Simulation summary

| formula | symmetry | method | result | experiment |
|---|---|---|---|---|
| C11H10Cl2N4OZn | Fdd2 | r2SCAN meta-GGA | NLO coefficient d_powder 1.83 pm/V; max. d_SHG (all polarizations parallel) 2.81 pm/V; Miller coefficient 0.348 pm/V | - |
| Lu4Zr3O12 | P1 | r2SCAN meta-GGA | NLO coefficient d_powder 0.80 pm/V; max. d_SHG (all polarizations parallel) 1.30 pm/V; Miller coefficient 0.022 pm/V | - |
| cinnabar-type HgSe | - | r2SCAN meta-GGA | NLO coefficient d_powder 22.5 pm/V; max. d_SHG (all polarizations parallel) 32.6 pm/V; Miller coefficient 0.030 pm/V | - |
| ordered W0.5Mo0.5Se1.5S0.5 | P-6m2 | r2SCAN meta-GGA | NLO coefficient d_powder 12.9 pm/V; max. d_SHG (all polarizations parallel) 18.7 pm/V; Miller coefficient 0.010 pm/V | - |
| Ca4SbAsO | I4mm | r2SCAN meta-GGA | NLO coefficient d_powder 2.67 pm/V; max. d_SHG (all polarizations parallel) 4.19 pm/V; Miller coefficient 0.011 pm/V | - |
| MoAl6Sr4O16 | I-4m2 | r2SCAN meta-GGA | NLO coefficient d_powder 0.58 pm/V; max. d_SHG (all polarizations parallel) 0.80 pm/V; Miller coefficient 0.131 pm/V | - |
| SiO2 | I-43m | r2SCAN meta-GGA | NLO coefficient d_powder 0.20 pm/V; max. d_SHG (all polarizations parallel) 0.27 pm/V; index of refraction 1.372; Miller coefficient 0.286 pm/V | SiO2 (quartz, P3121): refractive index = 1.553 (at 589.3 nm, 293 K) |
| Ag2CaGeS4 | I222 | r2SCAN meta-GGA | NLO coefficient d_powder 5.04 pm/V; max. d_SHG (all polarizations parallel) 6.89 pm/V; Miller coefficient 0.034 pm/V | - |
| Bi6ZnO16S2 | C2 | r2SCAN meta-GGA | NLO coefficient d_powder 1.01 pm/V; max. d_SHG (all polarizations parallel) 1.64 pm/V; Miller coefficient 0.028 pm/V | - |
| Na2PtSe2 | Cmc21 | r2SCAN meta-GGA | NLO coefficient d_powder 27.7 pm/V; max. d_SHG (all polarizations parallel) 49.1 pm/V; Miller coefficient 0.159 pm/V | - |